Si0.0625Ge0.9375/AlAs0.875Sb0.125 on Ge(110) by HSE06 + spin-orbit coupling -> VBO (Si₀.₀₆₂₅Ge₀.₉₃₇₅ − AlAs₀.₈₇₅Sb₀.₁₂₅) 0.906 eV, calculated energy gap of Si₀.₀₆₂₅Ge₀.₉₃₇₅ 0.740 eV, calculated energy gap of AlAs₀.₈₇₅Sb₀.₁₂₅ 1.596 eV
AlGaN (Al fraction 0.8125)–InAlN (In fraction 0.0625) heterointerface grown on AlN(0001) by HSE06 + spin-orbit coupling (remark: this method failed a lab check: barrier for holes) -> VBO (Al₀.₈₁₂₅Ga₀.₁₈₇₅N − In₀.₀₆₂₅Al₀.₉₃₇₅N) -0.112 eV
InP–In₀.₁₈₇₅Al₀.₈₁₂₅As₀.₈₇₅P₀.₁₂₅ heterointerface grown on InP(001) by HSE06 + spin-orbit coupling -> VBO (InP − In₀.₁₈₇₅Al₀.₈₁₂₅As₀.₈₇₅P₀.₁₂₅) -0.105 eV, calculated energy gap of InP 1.384 eV, calculated energy gap of In₀.₁₈₇₅Al₀.₈₁₂₅As₀.₈₇₅P₀.₁₂₅ 1.668 eV
CaZrO₃–NaTa₀.₇₅Nb₀.₂₅O₃ heterointerface grown on BaTiO₃(001) by a dielectric-dependent hybrid + spin-orbit coupling -> VBO (CaZrO₃ − NaTa₀.₇₅Nb₀.₂₅O₃) -0.377 eV, calculated energy gap of CaZrO₃ 6.174 eV, calculated energy gap of NaTa₀.₇₅Nb₀.₂₅O₃ 3.656 eV
Sr₀.₅Pb₀.₅ZrO₃–SrZrO₃ heterointerface grown on Ba₀.₅Sr₀.₅HfO₃(001) by a dielectric-dependent hybrid + spin-orbit coupling -> VBO (Sr₀.₅Pb₀.₅ZrO₃ − SrZrO₃) 1.218 eV, calculated energy gap of Sr₀.₅Pb₀.₅ZrO₃ 4.335 eV, calculated energy gap of SrZrO₃ 5.915 eV
KTaO3/YGa0.5In0.5O3 on YGa0.5In0.5O3(001) by a dielectric-dependent hybrid + spin-orbit coupling -> VBO (KTaO₃ − YGa₀.₅In₀.₅O₃) -0.010 eV, calculated energy gap of KTaO₃ 3.853 eV, calculated energy gap of YGa₀.₅In₀.₅O₃ 5.534 eV
InAsP (P fraction 0.6875)–Zn₀.₈₁₂₅Mg₀.₁₈₇₅Se₀.₄₃₇₅Te₀.₅₆₂₅ heterointerface grown on InP(110) by HSE06 + spin-orbit coupling -> VBO (InAs₀.₃₁₂₅P₀.₆₈₇₅ − Zn₀.₈₁₂₅Mg₀.₁₈₇₅Se₀.₄₃₇₅Te₀.₅₆₂₅) 0.198 eV, calculated energy gap of InAs₀.₃₁₂₅P₀.₆₈₇₅ 1.043 eV, calculated energy gap of Zn₀.₈₁₂₅Mg₀.₁₈₇₅Se₀.₄₃₇₅Te₀.₅₆₂₅ 1.972 eV
Ba₀.₅Pb₀.₅Hf₀.₂₅Sn₀.₇₅O₃–KTaO₃ heterointerface grown on KTaO₃(001) by a dielectric-dependent hybrid + spin-orbit coupling -> VBO (Ba₀.₅Pb₀.₅Hf₀.₂₅Sn₀.₇₅O₃ − KTaO₃) 0.459 eV, calculated energy gap of Ba₀.₅Pb₀.₅Hf₀.₂₅Sn₀.₇₅O₃ 4.274 eV, calculated energy gap of KTaO₃ 3.775 eV
Sr₀.₅Pb₀.₅Zr₀.₇₅Ti₀.₂₅O₃–K₀.₅Ag₀.₅TaO₃ heterointerface grown on KTaO₃(001) by a dielectric-dependent hybrid + spin-orbit coupling -> VBO (Sr₀.₅Pb₀.₅Zr₀.₇₅Ti₀.₂₅O₃ − K₀.₅Ag₀.₅TaO₃) 0.796 eV, calculated energy gap of Sr₀.₅Pb₀.₅Zr₀.₇₅Ti₀.₂₅O₃ 3.562 eV, calculated energy gap of K₀.₅Ag₀.₅TaO₃ 3.576 eV
SrTiO₃–SrGeO₃ heterointerface grown on La₀.₅Y₀.₅GaO₃(001) by a dielectric-dependent hybrid + spin-orbit coupling -> VBO (SrTiO₃ − SrGeO₃) 0.125 eV, calculated energy gap of SrTiO₃ 3.57 eV, calculated energy gap of SrGeO₃ 2.39 eV
β-Al0.75In0.25GaO3/β-Al0.25Ga1.75O3 on β-Ga2O3(−201) by a dielectric-dependent hybrid + spin-orbit coupling (remark: this method failed a lab check: barrier for holes) -> VBO (β-Al₀.₇₅In₀.₂₅GaO₃ − β-Al₀.₂₅Ga₁.₇₅O₃) 0.0928 eV
InGaN (In fraction 0.125)–AlGaN (Al fraction 0.375) heterointerface grown on In₀.₃₁₂₅Al₀.₆₈₇₅N(0001) by HSE06 + spin-orbit coupling (remark: this method failed a lab check: barrier for holes) -> VBO (In₀.₁₂₅Ga₀.₈₇₅N − Al₀.₃₇₅Ga₀.₆₂₅N) 0.199 eV